Calculations on Sc₂Si₃ [No. 63] with r²SCAN yield a volume of the unit cell (Z = 4) of 346.0 Å³.

Calculations on Rb₃La₂PuO₆ [No. 12] with r2SCAN+U yield a unit cell volume (24 atoms) of 464.9 Å³.

Calculations on KNa2VO8 [I-42m] with r²SCAN yield a conventional cell volume (24 atoms) of 304.0 Å³.

With r2SCAN+D4, we obtain for Sb4As2Te3 [P-3m1] a cell volume V of 260.6 Å³ and a number of formula units Z of 1.

Calculations on LiAuC₂ [No. 187] with GGA-PBEsol yield a conventional cell volume (4 atoms) of 63.22 Å³.

Calculations on SrY₄Se₅ [No. 166] with r2SCAN+rVV10 yield a unit-cell volume (hexagonal axes, 30 atoms) of 741.9 Å³.

Calculations on ZrCu₂Ge [No. 194] with GGA-PBEsol yield a unit-cell volume of 118.8 Å³, a number of atoms in the cell of 8 and a volume per atom of 14.85 Å³.

Calculations on PtSb₂Se₅ [No. 166] with HSEsol yield a volume of the unit cell (hexagonal axes) of 591.8 Å³, a number of formula units Z of 3 and a volume per atom of 24.66 Å³.

Calculations on LaSiTe₃ [No. 14] with r2SCAN+rVV10 yield a unit cell volume (Z = 4) of 641.8 Å³.

Calculations on BaRhAsO₆ [No. 149] with SevenNet-0+D3(BJ) (machine-learned potential) yield a conventional cell volume (Z = 1) of 131.3 Å³.

With SevenNet-l3i5+D3(BJ) (machine-learned potential), we obtain for HfSnS₃Se [No. 156] a unit-cell volume of 137.3 Å³ and a number of atoms in the cell of 6.

With vdW-DF-cx, we obtain for LuNi₂B₂C [No. 139] a cell volume of 124.4 Å³ and a number of atoms in the cell of 12.

With GGA-PBEsol, we obtain for Hf₂RhZn₃ [No. 99] a unit-cell volume (6 atoms) of 96.77 Å³.

Calculations on Al₄As₃P [No. 215] with GFN1-xTB (tight binding) yield a volume of the unit cell of 172.4 Å³ and a number of atoms in the cell of 8.

Calculations on Ti₂WMoC₄ [No. 10] with GGA-PBEsol yield a unit cell volume of 79.87 Å³ and a number of formula units Z of 1.

Calculations on Ni3Ti-type ZrPd₃ with GGA-PBEsol yield a volume of the conventional unit cell of 250.2 Å³ and a number of atoms in the cell of 16.

With r2SCAN+rVV10, we obtain for C₁₉H₁₁N₃ [No. 2] a unit-cell volume (66 atoms) of 675.2 Å³.

With GGA-PBEsol, we obtain for TiPtSi₂ [No. 47] a unit cell volume (Z = 1) of 55.79 Å³ and a volume per atom of 13.95 Å³.

Calculations on RbLiAu₂ [No. 123] with BLYP yield a unit cell volume (4 atoms) of 102.1 Å³.

With optB86b-vdW, we obtain for AsTe₂ [No. 5] a cell volume (24 atoms) of 734.6 Å³.

Calculations on NaAlS₂ [No. 96] with r²SCAN yield a volume of the conventional unit cell (16 atoms) of 355.4 Å³.

Calculations on Pb₂CdSeTe₂ [No. 139] with PET-OMat-S (machine-learned potential) yield a cell volume (Z = 2) of 388.6 Å³.

With SOGGA, we obtain for WCoP [No. 189] a volume of the conventional unit cell of 106.3 Å³, a number of formula units Z of 3 and a volume per atom of 11.81 Å³.

With optB88-vdW, we obtain for HfTe₂ [No. 164] a cell volume V (Z = 1) of 95.37 Å³ and a volume per atom of 31.79 Å³.